Calculated properties

Be6P3N [P-1]
functional: DFT-r2SCAN
cell volume (Z = 3): 336.6 Å³

GaIn2PtZr4 [I4mm]
functional: DFT-r2SCAN
unit cell volume (32 atoms): 647.1 Å³
volume per atom: 20.22 Å³

Bi2SnPt3 [Cmcm]
functional: r2SCAN+rVV10
unit cell volume (24 atoms): 524.2 Å³
volume per atom: 21.84 Å³

pyrite iridium(IV) oxide
functional: PET-OMat-S (machine-learned potential)
conventional cell volume (Z = 4): 119.9 Å³
volume per atom: 9.991 Å³

CaO·H2O [Pnma]
functional: DFT-PBE
unit-cell volume: 188.0 Å³
number of formula units Z: 4

Cs2CdF2Cl2 [P4/mmm]
functional: rev-vdW-DF2
volume of the conventional unit cell (7 atoms): 196.5 Å³

CsI [Fm-3m]
functional: MACE-MPA-0 (machine-learned potential)
volume of the unit cell (8 atoms): 465.2 Å³
volume per atom: 58.15 Å³

ordered Hf0.3Zr0.7 [Immm]
functional: DFT-r2SCAN
conventional cell volume (20 atoms): 459.6 Å³